DFT results

[r2SCAN] CMg2SSc6 [Fm-3m, no. 225]: cell volume (Z = 4) = 856.8 Å³
[PBEsol] HfV2MoO6 (hafnium vanadium molybdenum oxide) [R3, no. 146] (remark: doubtful): cell volume V (hexagonal axes, Z = 3) = 319.9 Å³, volume per atom = 10.66 Å³
[PBE] PbMgS2 (lead magnesium sulfide) [P3m1, no. 156]: cell volume = 115.6 Å³, number of formula units Z = 1, volume per atom = 28.90 Å³
[PET-OMat-S (machine-learned potential)] intermetallic ScZr4 [I4/m, no. 87]: conventional cell volume (Z = 2) = 232.2 Å³, volume per atom = 23.22 Å³
[LDA] AlAs6BGa2Y2 [C2, no. 5]: volume of the unit cell = 562.0 Å³, number of atoms in the cell = 24
[PBEsol] LiS2Sb [P3m1, no. 156]: volume of the conventional unit cell = 98.60 Å³, number of formula units Z = 1, volume per atom = 24.65 Å³
[PBEsol] Sr2CoPdN [P4/mmm]: volume of the conventional unit cell (Z = 1) = 97.89 Å³
[optB88-vdW] NbTa2ReS8 (niobium tantalum rhenium sulfide) [P3m1, no. 156]: conventional cell volume (Z = 1) = 233.4 Å³, volume per atom = 19.45 Å³
[MACE-MPA-0 (machine-learned potential)] α-CdSO4 [Pmn21]: unit cell volume = 154.1 Å³, number of formula units Z = 2, volume per atom = 12.84 Å³
[GFN1-xTB (tight binding)] Ti3GeO8 [Cmmm]: conventional cell volume (Z = 2) = 223.0 Å³
[PBEsol] B4AsN3 [P-43m]: cell volume = 61.44 Å³, number of formula units Z = 1
[r2SCAN+rVV10] MgBeTe2 (magnesium beryllium telluride) [I-42d, no. 122]: volume of the unit cell = 438.9 Å³, number of formula units Z = 4, volume per atom = 27.43 Å³
[MACE-MPA-0 (machine-learned potential)] ZnHgS2 [P-4m2]: unit-cell volume = 93.56 Å³, number of formula units Z = 1
[r2SCAN+rVV10] zirconium titanate [P2/c, no. 13]: cell volume V (12 atoms) = 126.2 Å³
[PBEsol] RbNaHgF6 (rubidium sodium mercury fluoride) [P312, no. 149]: cell volume (9 atoms) = 174.9 Å³
[PET-OMAD-S (machine-learned potential)] ClNTi2 [P-6m2, no. 187]: unit-cell volume (Z = 1) = 47.66 Å³